First-principles data

* VCu3 (I4/mmm, no. 139): PBEsol volume of the unit cell 94.36 Å³, number of atoms in the cell 8
* Mg3ZnO4 (Pm-3m): rigid-ion Morse (force field) conventional cell volume 75.28 Å³, number of formula units Z 1, volume per atom 9.410 Å³
* Li2MgIn (Fm-3m): r²SCAN unit cell volume 297.4 Å³, number of formula units Z 4
* Co2Cu (P4/mmm): PBEsol cell volume V 39.07 Å³, number of formula units Z 1, volume per atom 13.02 Å³
* SnSTe (I212121, no. 24): r²SCAN unit cell volume 423.6 Å³, number of formula units Z 4, volume per atom 35.30 Å³
* LuPd2Si (Pnma): PBE volume of the conventional unit cell 275.7 Å³, number of atoms in the cell 16, volume per atom 17.23 Å³
* ZnBe5N4 (P63mc, no. 186): r²SCAN unit cell volume (Z = 2) 149.4 Å³
* Ti2Al3 (P4/m, no. 83): r²SCAN unit-cell volume 158.8 Å³, number of formula units Z 2
* TiCrSe2 (P-31m, no. 162): r²SCAN (remark: doubtful: it relaxed to a cell whose proportions differ from the given one's by over 8%) unit cell volume (12 atoms) 230.4 Å³, volume per atom 19.20 Å³
* In5P3Bi2 (I-4m2): PBE cell volume V (20 atoms) 637.6 Å³
* CsRbLiPO4 (Pnma, no. 62): r²SCAN volume of the unit cell (32 atoms) 553.9 Å³
* HfTiFeRu (P4mm, no. 99): r²SCAN cell volume V (Z = 1) 60.00 Å³, volume per atom 15.00 Å³
* LiSr2CuH6 (Fm-3m, no. 225): r2SCAN+rVV10 unit cell volume 3402 Å³, number of atoms in the cell 320
* Ba2Mo3Sb3 (P-6m2, no. 187): r2SCAN+rVV10 volume of the unit cell (Z = 2) 444.6 Å³
* Mo2Rh2Pt5 (C2/m): r²SCAN volume of the unit cell (Z = 2) 267.3 Å³
* RbKNaSb (P63mc): LDA unit cell volume (Z = 2) 288.8 Å³, volume per atom 36.10 Å³
* CsK2P (Fm-3m, no. 225): AM05 volume of the conventional unit cell (16 atoms) 536.8 Å³, volume per atom 33.55 Å³
* Zr3N4 (P2/c, no. 13): r²SCAN conventional cell volume (Z = 2) 191.5 Å³
* Li3Mg2USe6 (C2/m, no. 12): r²SCAN unit cell volume 510.7 Å³, number of atoms in the cell 24
* Gd2CuAl (Fm-3m, no. 225): PBE unit cell volume 373.3 Å³, number of formula units Z 4
* LaCuRhGe2 (I-4m2, no. 119): PET-OMat-S (machine-learned potential) volume of the unit cell 188.3 Å³, number of atoms in the cell 10
* Heusler Ni2MnSn (Fm-3m, no. 225): PBE unit cell volume (16 atoms) 222.5 Å³
* ordered In0.6Al0.4As0.2Sb0.8 (R3m, no. 160): SevenNet-l3i5 (machine-learned potential) cell volume V (hexagonal axes) 978.8 Å³, number of atoms in the cell 30
* Mg23RuMo8O48 (R3, no. 146): HSE06 unit cell volume (hexagonal axes) 2501 Å³, number of atoms in the cell 240, volume per atom 10.42 Å³